Simulation summary

With rVV10, we obtain for C5N4 (R3c) (remark: without LO-TO splitting) a highest phonon wavenumber at q = 0 (without LO–TO splitting) of 2284 1/cm.
Calculations on nickel zinc germanide (Ni₂Zn₃Ge) (Fd3̄m) with r2SCAN (remark: without LO-TO splitting) yield a highest phonon wavenumber at q = 0 (without LO–TO splitting) of 303 1/cm.
Calculations on As1 F7 Zn1 (Imma) with r2SCAN (remark: without LO-TO splitting) yield a highest phonon wavenumber at q = 0 (without LO–TO splitting) of 770 1/cm.
With vdW-DF3-opt1, we obtain for Ta3Tl (P4/mmm) (remark: without LO-TO splitting) a highest phonon wavenumber at q = 0 (without LO–TO splitting) of 181 1/cm.